Calculated properties

* BiInP2 (R3m, rhombohedral): GGA-PBEsol D(E) averaged from about 0.4 eV below to about 0.4 eV above EF 0.423 states/eV per atom
* ordered SrMgSi0.5Ge0.5 (P21/m, monoclinic): r2SCAN+SOC D(E) averaged from about 0.4 eV below to about 0.4 eV above EF 0.081 states/eV per atom
* Ni9Al3C (P4/mmm): OFR2 D(E) averaged from about 0.4 eV below to about 0.4 eV above EF 0.609 states/eV per atom
* LaCo2 (P6/mmm, hexagonal), Lu_{La} defect, 1 in 8: HISS D(E) averaged from about 0.4 eV below to about 0.4 eV above EF 0.455 states/eV per atom, spin polarization P close to the Fermi level -30.17 %, total spin magnetic moment of the cell 19.87 Bohr magnetons, maximum spin magnetic moment on a single atom 1.846 Bohr magnetons
* Si7C (Pm, monoclinic): HISS D(E) averaged from about 0.4 eV below to about 0.4 eV above EF 0.022 states/eV per atom
* Sr3Ag2Ga7 (C2/m, monoclinic): GGA-PBEsol D(E) averaged from about 0.4 eV below to about 0.4 eV above EF 0.381 states/eV per atom
* Ti3Co3IrAl (C2221): HSE D(E) averaged from about 0.4 eV below to about 0.4 eV above EF 0.267 states/eV per atom, spin polarization P close to the Fermi level 90.32 %, maximum spin magnetic moment on a single atom 1.701 Bohr magnetons
* LaPd2Ga (R-3m), In substituting for Ga, 1 in 8: BEEF-vdW D(E) averaged from about 0.4 eV below to about 0.4 eV above EF 0.590 states/eV per atom